Calculated properties

[DFT (PBEsol)] orthorhombic TiNbMo14 (space group Cmmm, no. 65), Nb_Mo^0 (site 1 of 6), 32-atom cell, chemical potentials of the pure elements: ΔEf = -0.26 eV
[r2SCAN meta-GGA] orthorhombic TiSi2O6 (space group Pbca, no. 61), V_O^0, O-rich growth conditions, 8c site at fractional coordinates (0.17, 0.23, 0.71): ΔEf = 5.46 eV